Calculations on tungsten triselenide (WSe₃) (space group Cmcm, no. 63) with r²SCAN+rVV10 (remark: doubtful: two programs disagree under rVV10) yield a unit-cell edge length b of 16.65 Å.